alpha-CdSO4 (space group Pmn21) / r2SCAN+rVV10 / theoretical density 4.82 g/cm³ / decomposition energy ΔEd (compound minus competing phases) -111 meV/atom / cohesive energy per atom 4.22 eV/atom; vs experiment: density = 4.69 g/cm³ (293 K)